Computed values

Task: estimate the PBEsol+DMFT result for the (110) surface of Ti2CrCo [P4/mmm] (4.2 Å film).
Answer: electronic heat capacity coefficient γ 13.340 mJ/(mol K²)

Q: What does PBEsol+DMFT give for W₅MoSi₂ [P4̄m2]?
A: The electronic heat capacity coefficient γ is 8.456 mJ/(mol K²).